Calculated properties

Zr2Te3 (R-3, #148) by PBEsol with the coupling to phonons => Sommerfeld coefficient γ 8.03 mJ/(mol K²)
HfZrCu2Ga2 (P-6m2, #187) by PBEsol with the coupling to phonons => Sommerfeld coefficient γ 4.68 mJ/(mol K²)